DFT results

[r2SCAN+SOC] Hf2BN (space group Cmcm, #63): N(E) within ~0.2 eV of E_F = 0.271 states/eV per atom
[rVV10] C40 NbSi2 (space group P6222): N(E) within ~0.2 eV of E_F = 0.387 states/eV per atom
[r2SCAN+SOC] C40 tantalum disilicide, (11-20)-oriented surface, slab thickness = 3.2 Å (remark: doubtful): N(E) within ~0.2 eV of E_F = 0.452 states/eV per atom
[HSE06] Ni2CuSn (space group I4/mmm, #139), (001) in-plane biaxial strain of -1% (remark: doubtful: it relaxed to a cell whose proportions differ from the given one's by over 8%): N(E) within ~0.2 eV of E_F = 0.421 states/eV per atom, average v_F = 7.712 10⁵ m/s, total energy per atom referenced to zero strain = 0.907 meV atom⁻¹, mean in-plane normal stress in the tension-positive convention = -1.140 GPa
[PBEsol] Co2MnNiB2 (space group Fmm2, #42), [001]–[100] shear strain: +2.25%: N(E) within ~0.2 eV of E_F = 0.996 states/eV per atom, spin polarisation in the vicinity of the Fermi level = -40.19 %, largest atomic spin magnetic moment = 2.299 μ_B, total energy per atom referenced to zero strain = 1.615 meV atom⁻¹, tangential stress = 2.681 GPa
[SG4] TiPtAuAg (space group I-4m2, #119): N(E) within ~0.2 eV of E_F = 0.978 states/eV per atom, average v_F = 1.587 10⁵ m/s, direction-averaged ω_p = 2.194 eV, in-plane Drude plasma frequency = 2.525 eV, ħω_p,c = 1.301 eV, orientationally averaged ρλ figure of merit = 24.05 10⁻¹⁶ Ω m²
[LDA] RePd5 (space group Cmmm): N(E) within ~0.2 eV of E_F = 0.939 states/eV per atom
[vdW-DF2] V2Ir3Zn (space group P4/mmm), at 3 GPa: N(E) within ~0.2 eV of E_F = 1.053 states/eV per atom
[HSE06] MoCu (space group P4/mmm), (101) surface, 8.7 Å film: N(E) within ~0.2 eV of E_F = 0.532 states/eV per atom